DFT results

Task: estimate the PBEsol+DMFT result for tetragonal VMn4Mo5 (P4/mmm, No. 123).
Answer: Sommerfeld coefficient γ 63.83 mJ/(mol K²)

Q: What does PBEsol+DMFT give for monoclinic Ni3Ag2In (C2, No. 5) (at 20 GPa)?
A: The Sommerfeld coefficient γ is 12.822 mJ/(mol K²).

Q: What does PBEsol+DMFT give for Co3Ag2Cu2 (Cm)?
A: The Sommerfeld coefficient γ is 106.96 mJ/(mol K²).

Q: What does PBEsol+DMFT give for orthorhombic ErCoCu (Imma, No. 74)?
A: The Sommerfeld coefficient γ is 9.147 mJ/(mol K²).

Task: estimate the PBEsol+DMFT result for hexagonal LiRuAs (P-62m, No. 189).
Answer: Sommerfeld coefficient γ 2.160 mJ/(mol K²)

In the lab, V2AlC (P63/mmc) shows a Sommerfeld coefficient of 9.08 mJ/(mol K²) (MAX phase, low-temperature heat capacity).
Task: estimate the PBEsol+DMFT result for V2AlC MAX phase (P6_3/mmc, No. 194).
Answer: Sommerfeld coefficient γ 7.196 mJ/(mol K²)

Q: What does PBEsol+DMFT give for cubic TiIrPdCu (F-43m, No. 216)?
A: The Sommerfeld coefficient γ is 2.464 mJ/(mol K²).

Task: estimate the PBEsol+DMFT result for orthorhombic Cr3VCN (Imm2, No. 44).
Answer: Sommerfeld coefficient γ 16.602 mJ/(mol K²)

Q: What does PBEsol+DMFT give for tetragonal MoCo3 (I4/mmm, No. 139)?
A: The Sommerfeld coefficient γ is 27.352 mJ/(mol K²).

Task: estimate the PBEsol+DMFT result for monoclinic HfMoSn2Se8 (C2/m, No. 12) (-1.5% biaxial strain in the (010) plane).
Answer: Sommerfeld coefficient γ 37.21 mJ/(mol K²)

Q: What does PBEsol+DMFT give for monoclinic ordered Ta0.75Nb0.25CoP (Pm, No. 6)?
A: The Sommerfeld coefficient γ is 6.330 mJ/(mol K²).

Task: estimate the PBEsol+DMFT result for a thin (010)-oriented layer of IrNiO4 (about 12 Å thick ({110} on the underlying tetragonal axes), with N for the outermost O).
Answer: Sommerfeld coefficient γ 28.710 mJ/(mol K²)